First-principles data

crystal  space group  case  functional  softest optical mode frequency at q = 0 (negative if unstable) [cm⁻¹]
SiGe7  P-4m2  -3% uniaxial strain along [110], other dimensions held  Tersoff (force field)  100.2
LaCoZnGa2  I-4m2  -  HSEsol  89.31
InBiTa$_2$O$_8$  P$\bar{1}$  (001)-plane biaxial strain: +1.6%, cell clamped out of plane  MACE-MPA-0 (machine-learned potential)  46.96
PSCl  P3m1  -  r²SCAN+D3(BJ)  13.43